DFT results

- IrSSn (P2₁/c): HSE06 with spin–orbit coupling S_undoped(600 K) with DOS scattering 431 uV/K, S_undoped(900 K) with DOS scattering 323 uV/K
- NbO₄Sc (Pnc2), Oᵢ center: HSE (3+/2+) charge transition level above the VBM 0.27 eV, (3+/2+) charge transition level below the CBM 4.65 eV, (2+/0) charge transition level above the VBM 1.26 eV, (2+/0) charge transition level below the CBM 3.65 eV, (0/2-) charge transition level above the VBM 2.61 eV, (0/2-) charge transition level below the CBM 2.31 eV